Simulation summary

Calculations on Cs2UO2Se2 (C2/m) (at 300 K) with r2SCAN+rVV10 yield a frequency ω at which the normalized cumulative κL of 100 nm grains reaches 50% of 41 cm^-1 and a frequency ω at which the normalized cumulative κL of 100 nm grains reaches 90% of 161 cm^-1.
With r²SCAN, we obtain for SnBe2GeP4 (I-4) (temperature: 300 K) a frequency ω at which the normalized cumulative κL of 100 nm grains reaches 50% of 89 cm^-1 and a frequency ω at which the normalized cumulative κL of 100 nm grains reaches 90% of 259 cm^-1.